Within SevenNet-l3i5+D3(BJ) (machine-learned potential), TiO2 (space group P3121) is found to have a unit cell volume (Z = 3) of 152.9 Å³. Within r2SCAN+D3(BJ), monoclinic As2S2O (space group C2, #5) (remark: doubtful: it relaxed to a cell whose proportions differ from the given one's by over 8%) is found to have a unit cell volume of 250.1 Å³ and a number of atoms in the cell of 10. Within LDA, cubic Sc6Sn2N (space group Fm-3m, #225) is found to have a unit cell volume (Z = 4) of 676.4 Å³. antifluorite Rb2S (space group Fm-3m) was studied in MACE-MPA-0 (machine-learned potential), where its volume of the unit cell (Z = 4) equals 478.5 Å³.